{"compound": "cubic NiLaSb(100) surface", "space_group": "No. 216", "system": "no spin", "method": "r2SCAN meta-GGA", "remark": "may be polar", "surface energy σ [J/m2]": 0.89}
{"compound": "orthorhombic silicon monoselenide(101) surface", "space_group": "No. 62", "method": "r2SCAN meta-GGA", "surface energy σ [J/m2]": 0.01}
{"compound": "monoclinic CoMnSi2(101) surface", "space_group": "No. 4", "method": "r2SCAN meta-GGA", "surface energy σ [J/m2]": 1.77}
{"compound": "UAu2", "space_group": "P6/mmm", "system": "(10-10) surface, 12.4 Å film", "method": "r2SCAN meta-GGA", "remark": "not the ground state; doubtful: it includes the strain energy of another functional's geometry", "surface energy σ [J/m2]": 1.31}
{"compound": "monoclinic InZnAsTe(20-1) surface", "space_group": "No. 9", "method": "r²SCAN+rVV10", "surface energy σ [J/m2]": 0.58}
{"compound": "orthorhombic CuRbO2(110) surface", "space_group": "No. 63", "system": "outermost layer Rb, subsurface 2 O", "method": "r2SCAN meta-GGA", "surface energy σ [J/m2]": 0.21}
{"compound": "Li2MgCl4", "space_group": "Imma", "system": "(001) surface", "method": "r²SCAN+rVV10", "surface energy σ [J/m2]": 0.39}
{"compound": "cubic TaGaSrBaO6(210) surface", "space_group": "No. 216", "method": "r2SCAN meta-GGA", "surface energy σ [J/m2]": 1.38}